Computed values

ScZrCu$_6$ in P4/mmm, #123
functional: r2SCAN
unit cell volume (Z = 1): 116.6 Å³

Mg$_2$Ti$_2$Pd in I4/mmm, #139
functional: HSE06
unit cell volume: 180.1 Å³
number of formula units Z: 2
volume per atom: 18.01 Å³

Ca$_2$RhLiN in P4/mmm, #123
functional: PET-OMat-S (machine-learned potential)
unit cell volume (Z = 1): 98.07 Å³

Li$_3$Ga$_2$I$_6$ in P$\bar{3}$1m, #162
functional: r²SCAN+rVV10
unit cell volume: 766.7 Å³
number of atoms in the cell: 22
volume per atom: 34.85 Å³